First-principles data

Compound  Symmetry  Functional  Result
A15 Mo$_{3}$Ir  -  WC  density of states within about 0.2 eV of the Fermi level 1.210 states/eV per atom
Ge1 Mg3 Rh4  #123  r²SCAN  electrons per atom (filled shells, Rh 4d) 8.7; band centre from the Fermi level (filled shells, Rh 4d) -2.20 eV; electrons per atom (filled shells, Ge 4s) 1.4; band centre from the Fermi level (filled shells, Ge 4s) -9.47 eV; electrons per atom (filled shells, Ge 4p) 2.9; band centre from the Fermi level (filled shells, Ge 4p) -4.16 eV
LaYMg2  P4/mmm  r²SCAN  magnetisation 0.002 T; spin polarisation at Fermi level -4 %
ZnC2S2O6F6  R-3  r2SCAN + spin-orbit coupling  r2SCAN gap with the coupling 6.73 eV
Ag2SnBi  Pbcm  r2SCAN+rVV10  states at Fermi level with spin-orbit coupling 0.35 per eV per atom
Ge1 Mg1 O3  #51  r²SCAN  electrons per atom (filled shells, Ge 4s) 0.5; band centre from the valence band top (filled shells, Ge 4s) -7.61 eV; electrons per atom (filled shells, Ge 4p) 1.0; band centre from the valence band top (filled shells, Ge 4p) -4.57 eV; electrons per atom (filled shells, O 2p) 5.2; band centre from the valence band top (filled shells, O 2p) -2.81 eV
Ga3 In1 Se5  #5  r2SCAN+rVV10  volume 26.2 Å³/atom
VNi3Se4  P-43m  vdW-DF-cx  formation energy -0.43 eV/atom
AgMg2GaSe4  I-42m  r2SCAN+rVV10  rms displacement along one axis at 298 K (Ag) 0.172 Å; rms displacement along one axis at 298 K (Mg) 0.128 Å; rms displacement along one axis at 298 K (Ga) 0.112 Å; rms displacement along one axis at 298 K (Se) 0.119 Å
Ga1 Mo1 Ti3  #12  r²SCAN  plasma frequency 1.81 eV; rms Fermi velocity 1.66 ×10⁵ m/s; resistivity times mean free path 26.8 ×10⁻¹⁶ Ω m²; lowest plasma frequency 1.52 eV; highest plasma frequency 2.11 eV; resistivity times mean free path along best axis 19.8 ×10⁻¹⁶ Ω m²
barium peroxide (110) [I4/mmm] on top of MgB$_{9}$N(10$\bar{1}$1) [R$\bar{3}$m]  -  r2SCAN+rVV10 with HSE06 band edges  valence offset (film less substrate) -0.71 eV; conduction offset (film less substrate) 0.79 eV
Nd4Ga2O9  P21/c  the study of doping limits (r2SCAN, against HSE06's band edges)  n-type doping limit below the conduction-band bottom 1.02 eV; p-type doping limit above the valence-band top 1.30 eV